Simulation summary

Q: What does HSE06 + spin-orbit coupling give for ordered Mg0.25Hg0.75Se (I-42m)?
A: The undoped Seebeck coefficient at 600 K in the density-of-states scattering model is -550 μV/K and the undoped Seebeck coefficient at 900 K in the density-of-states scattering model is -354 μV/K.

Task: estimate the r2SCAN+rVV10 result for K3ThCl7 (Cm).
Answer: VBM-referenced center of mass of the occupied Cl 3p partial DOS -1.23 eV

Task: estimate the r2SCAN+rVV10 result for VGaAl2 (I4/mmm).
Answer: E_form -0.3 eV atom⁻¹

Q: What does r2SCAN+DMFT at 600 K give for ZrV3O9 (Cc)?
A: The magnetic-ion character at the poorer band edge in DMFT, set to 0 if gapless or if a wide band determines the gap is 34 %.